First-principles data

## ZrNb3 (Cmcm)
DFT (r2SCAN) results
E above hull: 80 meV per atom
cohesive energy Ec: 6.17 eV atom⁻¹
density of states at the Fermi level: 1.29 per eV per atom
γ_bare: 12.20 mJ/(mol K²)
mass density: 8.00 g/cm³
lab value: Nb0.75Zr0.25 (alloy, Im-3m): Sommerfeld coefficient = 9.55 mJ/(mol K²) (average of two published measurements)